DFT results

hexagonal Zr2Co12P7 in P-6, #174 by r2SCAN meta-GGA → shear modulus G 120 GPa, modulus of elasticity 306 GPa, Poisson's ratio (μ) 0.28, density 7.66 g/cm^3, bulk modulus under hydrostatic loading 231 GPa, A_U 0.01
monoclinic Ti2VO4 in C2/m, #12 by r2SCAN+U → shear modulus G 89 GPa, modulus of elasticity 223 GPa
Sr2VO(AsO4)2 in Cc by r2SCAN+U → shear modulus G 46.2 GPa, modulus of elasticity 119 GPa, Poisson's ratio (μ) 0.29, density 4.74 g/cm^3, bulk modulus under hydrostatic loading 91.8 GPa, A_U 0.77
orthorhombic VRuIrPt in Pmmm, #47 by r2SCAN meta-GGA → shear modulus G 202 GPa, modulus of elasticity 500 GPa, Poisson's ratio (μ) 0.24, density 16.1 g/cm^3, bulk modulus under hydrostatic loading 314 GPa, A_U 0.36
tetragonal CoRuAlSi in P4mm, #99 by r2SCAN meta-GGA → shear modulus G 132 GPa, modulus of elasticity 332 GPa
cubic NbVZn4 in F-43m, #216 by r2SCAN meta-GGA → shear modulus G 71.3 GPa, modulus of elasticity 177 GPa, Poisson's ratio (μ) 0.24, density 7.87 g/cm^3, bulk modulus under hydrostatic loading 113 GPa, A_U 0.05
cubic HfGa26As27 in F-43m, #216 by r2SCAN meta-GGA → shear modulus G 38 GPa, modulus of elasticity 97 GPa
orthorhombic ScCo2Zn in Cmcm, #63 by r2SCAN meta-GGA → shear modulus G 41.3 GPa, modulus of elasticity 110 GPa, Poisson's ratio (μ) 0.34, density 6.88 g/cm^3, bulk modulus under hydrostatic loading 110 GPa, A_U 1.8